First-principles data

According to r2SCAN+rVV10, Cr8 Ga1 Te16 in P3m1 has a volume of the unit cell (Z = 1) of 669.2 Å³ and a volume per atom of 26.77 Å³.
According to PBEsol, Al6 Nb1 Ti1 in Cmmm has a volume of the unit cell of 250.6 Å³ and a number of atoms in the cell of 16.
According to r2SCAN+rVV10, tristrontium magnesium disilicate (Sr3MgSi2O8) in C2/c has a volume of the unit cell (Z = 4) of 707.8 Å³.
At the PBE level, Au4 Ca5 in P2_1/c shows a unit cell volume (18 atoms) of 482.9 Å³.
At the r2SCAN+rVV10 level, Li1 Rb1 Te3 Th1 in Cmcm shows a unit cell volume of 848.4 Å³ and a number of formula units Z of 4.
According to r2SCAN, Ba2 O6 Pb3 Sn1 in P1 has a volume of the conventional unit cell (Z = 1) of 259.8 Å³ and a volume per atom of 21.65 Å³.
At the r2SCAN level, Al1 Sc1 in R-3m shows a cell volume (hexagonal axes) of 1175 Å³ and a number of atoms in the cell of 60.
At the LDA level, Ga2 S1 Te1 in P6_3mc shows a volume of the unit cell (8 atoms) of 197.9 Å³.
According to vdW-DF2, Ta2MnIn in P4/mmm has a volume of the unit cell of 73.67 Å³, a number of atoms in the cell of 4 and a volume per atom of 18.42 Å³.
At the r2SCAN level, Ca4 F12 K3 in Im-3 shows a cell volume (Z = 2) of 679.4 Å³.
According to r2SCANh, La1 Sc1 Se3 in Pnma has a conventional cell volume of 492.6 Å³, a number of atoms in the cell of 20 and a volume per atom of 24.63 Å³.
At the r2SCAN level, Sr2BiF2 in I4/mmm shows a conventional cell volume of 238.1 Å³ and a number of formula units Z of 2.